Calculated properties

| compound | symmetry | theory | unit-cell volume [Å³] | number of atoms in the cell |
|---|---|---|---|---|
| CaScCuSe3 | P21/m | HSE06 | 266.1 | 12 |
| Ni3Sn-type LaAl3 | P63/mmc | optB86b-vdW | 177.0 | 8 |